crystal & symmetry & functional & result \\
\hline
PdGe & P63/mmc & DFT (r2SCAN) & volume of the conventional unit cell (Z = 2) 67.35 Å³; volume per atom 16.84 Å³ \\
Rb2Ag3P2 & P3m1 & DFT (r2SCAN) & unit cell volume 409.8 Å³; number of formula units Z 2 \\
delta-Er2S3 & - & rVV10 & volume of the conventional unit cell (Z = 6) 707.7 Å³; volume per atom 23.59 Å³ \\
rhombohedral Pt3SeS5 & R3 & r2SCAN+D3(BJ) & conventional cell volume (hexagonal axes) 513.1 Å³; number of atoms in the cell 27; volume per atom 19.00 Å³ \\
monoclinic Sr2NbSbO7 & Cm & DFT-PBEsol & volume of the conventional unit cell (44 atoms) 612.9 Å³; volume per atom 13.93 Å³ \\
rhombohedral YbCmO4 & R-3m & DFT (r2SCAN) & unit cell volume (hexagonal axes) 225.2 Å³; number of atoms in the cell 18; volume per atom 12.51 Å³ \\
rhombohedral Ca2Au6Zn11 & R-3m & DFT (r2SCAN) & unit cell volume (hexagonal axes) 964.4 Å³; number of formula units Z 3 \\
BC8 Si & - & DFT-PBE & volume of the unit cell 295.5 Å³; number of atoms in the cell 16 \\
orthorhombic SnGeTe2 & Pmn21 & rev-vdW-DF2 & conventional cell volume 239.7 Å³; number of formula units Z 2 \\
MnRh & Pm-3m & DFT-PBEsol & conventional cell volume 26.93 Å³; number of formula units Z 1 \\
cubic Ca6PbO8 & Fm-3m & DFT (r2SCAN) & unit cell volume 882.0 Å³; number of formula units Z 4; volume per atom 14.70 Å³ \\
K2MnP2 & Ibam & DFT (r2SCAN) & conventional cell volume 552.6 Å³; number of formula units Z 4 \\